| Compound | Space group | Method | Result |
|---|---|---|---|
| TlRhF6 | C2/m | r²SCAN+rVV10 | electron m* at 3° relative to [10−1] 0.52 m0; electron effective mass along [010] 1.4 m0; electron m* at 4° relative to [101] 7.4 m0 |
| Rb2Na2BaSb2 | R-3m | r²SCAN+rVV10 | me* in the ab plane 0.20 m0; electron mass parallel to the c-axis 0.16 m0 |